First-principles data

intermetallic Cu2Au7Al2 in C2/m | r²SCAN | conventional cell volume (22 atoms): 370.9 Å³
tin germanide Sn7Ge5 in Cm | GGA-PBEsol | conventional cell volume (24 atoms): 557.8 Å³
scandium nickel germanide ScNi2Ge in Pnma | r²SCAN | conventional cell volume: 227.7 Å³ | number of formula units Z: 4 | volume per atom: 14.23 Å³
magnesium scandium selenide in P-42m | MS-B86bl | conventional cell volume (Z = 1): 214.9 Å³
beryllium mercury zinc telluride BeHgZn2Te4 in R3m | GGA-PBEsol | conventional cell volume (hexagonal axes): 672.7 Å³ | number of atoms in the cell: 24
Ruddlesden-Popper O4Sr2Zr in I4/mmm | r²SCAN | conventional cell volume: 217.3 Å³ | number of formula units Z: 2
intermetallic TaAl in P21/m | PET-OMAD-S (machine-learned potential) | conventional cell volume: 65.30 Å³ | number of formula units Z: 2
zinc copper rhodium oxide ZnCuRh4O8 in F-43m | GGA-PBEsol | conventional cell volume (Z = 4): 611.4 Å³